{"compound": "Cu2Mg3(AsO4)3", "space_group": "C2/c", "method": "r2SCAN", "formation enthalpy [eV atom⁻¹]": -1.83}
{"compound": "CaNi2(P2O7)2", "space_group": "P1", "method": "r2SCAN+U", "G-modulus [GPa]": 38.1, "elastic modulus (E) [GPa]": 96.5, "lateral contraction ratio ν": 0.26, "D_calc [g/cc]": 3.38, "B [GPa]": 64.6, "AU": 1.2}
{"compound": "MgH10As4O16", "space_group": "P-1", "method": "r2SCAN+rVV10 shifted to the HSE06 gap", "photon energy hν at the 1 per micron onset of direct absorption [eV]": 6.42, "calculated optical absorption onset relative to Eg [eV]": 0.40, "photon energy hν at the 10 per micron onset of direct absorption [eV]": 7.10, "absorption coefficient at 589 nm from direct transitions [per μm]": 0.00, "ideal solar cell efficiency for a 0.5 μm thick absorber with direct absorption only [%]": 0.0}
{"compound": "BeTe", "space_group": "F-43m", "method": "PBEsol, with the gap widened to HSE06's", "high-frequency dielectric constant with the band gap corrected to the HSE06 value": 6.9, "static permittivity εs (HSE06-corrected band gap)": 7.7}
{"compound": "CaLaAlO4", "space_group": "I4mm", "method": "LDA", "magnetization M [μB/atom]": 0.00}
{"compound": "rhombohedral GaF3 (01-12)/hexagonal ZnO (10-10) junction", "method": "r2SCAN+rVV10", "ideal work of separation [J m⁻²]": 0.989, "shortest nearest-neighbour distance across the interface [Å]": 1.94, "interface dipole Δ [eV]": 1.85}
{"compound": "La6As2P3S", "space_group": "C2/m", "method": "r2SCAN+rVV10", "stiffness coefficient c44 [GPa]": 73.8, "stiffness coefficient c55 [GPa]": 40.1, "stiffness coefficient c66 [GPa]": 36.0, "stiffness coefficient c15 [GPa]": 17.3, "stiffness coefficient c25 [GPa]": -9.4, "stiffness coefficient c35 [GPa]": -7.9}
{"compound": "RuAl on CdTe(110)", "method": "r2SCAN with HSE06 band edges", "remark": "this method failed a lab check: a barrier's change between two contacts on one III–V crystal; this method failed a lab check: a barrier's change between two nitrides or other such compounds on Si or Ge", "ΦBn [eV]": 0.35, "ΦBp [eV]": 0.90}
{"compound": "CeMn2B6", "space_group": "Immm", "method": "r2SCAN", "Ce 5d PDOS at EF (states/eV/Ce atom)": 0.16, "Ce 4f PDOS at EF (states/eV/Ce atom)": 1.09, "Mn 3d PDOS at EF (states/eV/Mn atom)": 0.60, "B 2p PDOS at EF (states/eV/B atom)": 0.10}
{"compound": "Na3AlSe3", "space_group": "P2_1/c", "method": "r2SCAN+rVV10", "B0 [GPa]": 26}
{"compound": "C4H12I4N2", "space_group": "P-1", "system": "at 3 GPa", "method": "r2SCAN+rVV10", "calculated lowest direct band-gap energy E_dir [eV]": 1.884}
{"compound": "Sr3CaMnO6", "space_group": "R-3c", "system": "at 300 K", "method": "r2SCAN+U", "lattice thermal conductivity [W/m-K]": 6.7, "isotopically pure κph [W/m-K]": 6.7, "κ_lat (grain size 100 nm) [W/m-K]": 4.7, "lattice component of thermal diffusivity [mm²/s]": 2.7, "isochoric heat capacity per unit volume [MJ/(m³ K)]": 2.46, "heat-capacity-weighted mean anharmonic linewidth relative to frequency (%)": 1.5}
{"compound": "ordered TiGe1.5Si0.5", "space_group": "C222_1", "method": "r2SCAN", "interband ε2 averaged over 800–2500 nm": 30}
{"compound": "TiAl3-type Pd3In", "space_group": "I4/mmm", "system": "at 300 K", "method": "r2SCAN", "remark": "metallic, and in good metals electrons carry most of the heat; the lattice part leaves out scattering by electrons, so may be too high", "Wiedemann–Franz electronic thermal conductivity at 300 K [W/m-K]": 170, "a-axis lattice thermal conductivity [W/m-K]": 5.7, "κph ∥ b [W/m-K]": 5.7, "c-axis phonon thermal conductivity kph [W/m-K]": 7.4}
{"compound": "Sc2Co3Al", "space_group": "P6_3/mmc", "method": "r2SCAN", "D_calc [g/cc]": 5.55}
{"compound": "Ba5Au2O2", "space_group": "C2/m", "method": "r2SCAN+rVV10", "formation enthalpy [eV atom⁻¹]": -1.52}
{"compound": "Ba2MgPd3Sn4", "space_group": "P-4m2", "method": "r2SCAN", "Ba-site Vzz [×10²¹ V/m²]": 4.84, "(Vxx − Vyy)/Vzz at the Ba site": 0.39, "magnitude of the Ba quadrupole coupling constant [MHz]": 27.6, "maximum barium nuclear quadrupole resonance (NQR) frequency [MHz]": 14.2, "Mg-site Vzz [×10²¹ V/m²]": -0.28, "(Vxx − Vyy)/Vzz at the Mg site": 0.00}
{"compound": "NiSb2O6", "space_group": "P42/mnm", "system": "(100) surface, 9.3 Å film", "method": "HISS", "surface ionization potential (IP) [eV]": 9.43}
{"compound": "CaAg4Sb2", "space_group": "R-3m", "system": "(10-14) surface, ending in Ag over Ag and Sb", "method": "r2SCAN", "specific surface energy [J m⁻²]": 0.58}
{"compound": "tetradymite-type Bi2Te2Se", "space_group": "R-3m", "method": "r2SCAN+rVV10", "E_hull [meV per atom]": 0.0, "cohesive energy (E_coh) [eV atom⁻¹]": 2.91, "D_calc [g/cc]": 7.56, "ΔHf (incl. SOC) [eV atom⁻¹]": -0.261, "lab value": "density 8.08 g/cm³ (kawazulite, calculated from X-ray cell), formation enthalpy -112 kJ/mol"}
{"compound": "Si-terminated Ti3SiC2 (0001)–Bi (0001) interface", "method": "r2SCAN+rVV10", "ideal work of separation [J m⁻²]": 0.880, "work of adhesion (lesser of the work of separation and twice the metal surface energy) [J m⁻²]": 0.622, "θc [degrees]": 0, "equilibrium interface separation deq [Å]": 2.24}
{"compound": "RbFe(SO4)2", "space_group": "P-3", "method": "r2SCAN+U", "linear pressure coefficient of Eg [meV/GPa]": 23.1, "calculated slope of Eg versus the natural logarithm of volume [eV]": -0.60, "calculated V(∂Eg^dir/∂V) [eV]": -0.60, "d ln μ/d ln V of the magnetic moment μ": 0.00, "B [GPa]": 26.1}
{"compound": "TiGaSi", "space_group": "Cmcm", "method": "HISS", "B0 [GPa]": 139}
{"compound": "LaInIrO6", "space_group": "P-31c", "method": "r2SCAN", "Curie-Weiss temperature θCW [K]": -239}
{"compound": "GdTi6Sn4(01-12)", "space_group": "R-3m", "system": "Sn-terminated, with 2 Ti beneath", "method": "r2SCAN", "WF [eV]": 4.40}
{"compound": "C40H32N2O2", "space_group": "C2", "method": "r2SCAN+rVV10", "nearest-neighbour H–O distance [Å]": 1.01, "nearest-neighbour C–H distance [Å]": 1.08, "nearest-neighbour C–N distance [Å]": 1.32, "nearest-neighbour C–O distance [Å]": 1.35, "shortest C–C bond length [Å]": 1.37}
{"compound": "eta-Mo4Co2C", "method": "r2SCAN", "D(EF) [per eV per atom]": 0.52}
{"compound": "MgYCu2", "space_group": "P4/mmm", "method": "PBEsol", "remark": "without LO-TO splitting", "highest Γ-point phonon frequency [1/cm]": 253}
{"compound": "Sn2Pt2S5Se3", "space_group": "Pm", "system": "neutral S vacancy (site 5 of 5), 24-atom cell, from the pure elements", "method": "r2SCAN+D3(BJ)", "E_f [eV]": 2.37}
{"compound": "BiTi2TaO8", "space_group": "C2/m", "method": "r2SCAN", "E_hull [meV per atom]": 114, "cohesive energy (E_coh) [eV atom⁻¹]": 6.29, "D_calc [g/cc]": 6.64, "ΔHf (incl. SOC) [eV atom⁻¹]": -2.717}
{"compound": "ZrMo2O5", "space_group": "P1", "method": "r2SCAN", "formation enthalpy [eV atom⁻¹]": -2.42}
{"compound": "BaPuCl4", "space_group": "C2/c", "method": "r2SCAN+U", "size of the spin moment per plutonium atom with spin-orbit interaction included [Bohr magnetons]": 5.27, "total spin moment (SOC included) [μB per formula unit]": 5.88}